Computed values

formula  space group  method  remark  result
monoclinic HfMnO4  P2_1/c, monoclinic  r²SCANh  -  total magnetic moment per formula unit 0.00 μB
monoclinic NiCr2ZrO6  Pc, monoclinic  r²SCAN+U  -  total spin moment 0.00 μB/formula unit
triclinic YTiBr2Cl4  P1, triclinic  PBEsol+SOC  another spin order may be lower  magnetic moment per formula unit 1.00 μB
monoclinic Bi2VO4  C2/m, monoclinic  r²SCAN+U+rVV10  -  total spin moment per formula unit 0.00 μB